| Formula | Space group | Method | Volume of the unit cell [Å³] | Number of atoms in the cell |
|---|---|---|---|---|
| TiW₂O₈ | P3̄m1, no. 164 | r2SCAN+rVV10 | 162.6 | 11 |
| CsCuCdTe₂ | I4̄m2, no. 119 | r2SCAN+rVV10 | 313.6 | 10 |